Calculated properties

compound & space group & method & reflectance (450 nm) [%] & reflectance (550 nm) [%] & reflectance (633 nm) [%] & reflectance (650 nm) [%] \\
\hline
CaCu₄Ag₈ & I4/mmm & r2SCAN meta-GGA & 56 & 73 & 85 & 86 \\
Sr3Mg2As4 & C2/m & r2SCAN+rVV10 & 35 & 31 & 29 & 29 \\
Fe₄CoSiB₂ & I4/mcm & r2SCAN meta-GGA & 51 & 52 & 51 & 51 \\
Ti₅Ni₃ & I4/mcm & r2SCAN meta-GGA & 54 & 55 & 54 & 55 \\
Ti₆CON & P4₂nm & r2SCAN meta-GGA & 48 & 50 & 50 & 50 \\
LaAuGe & P6̄m2 & r2SCAN meta-GGA & 40 & 42 & 38 & 38 \\
Rh6Zn5Sn & Cmmm & r2SCAN meta-GGA & 51 & 51 & 50 & 50 \\
WPd₅Ag₂ & I4/mmm & r2SCAN meta-GGA & 62 & 65 & 65 & 66 \\
Mg₂Ag₅Sn₂ & Amm2 & r2SCAN meta-GGA & 72 & 70 & 71 & 72 \\
Nb₂Co₂Ir & P4/mbm & r2SCAN meta-GGA & 57 & 55 & 56 & 57 \\
Ca₂Pt₄GeSb₃ & P4̄m2 & r2SCAN meta-GGA & 36 & 48 & 55 & 56 \\
Ca₂Ni₆AlSi & R3̄ & r2SCAN meta-GGA & 52 & 56 & 56 & 56 \\
VRu₃ & Pmm2 & r2SCAN meta-GGA & 71 & 69 & 67 & 67 \\
Y4RuIr3 & P4/mmm & r2SCAN meta-GGA & 34 & 47 & 59 & 61 \\
Li₈CdGa₂ & R3̄m & r2SCAN meta-GGA & 22 & 83 & 85 & 85 \\
Zr4AlC2P & P-6m2 & r2SCAN meta-GGA & 44 & 44 & 46 & 47 \\